* Fe4 Si1 Ta2 Zn1 [P4/mmm, #123]: HSE06 theoretical direct band gap 1.09 eV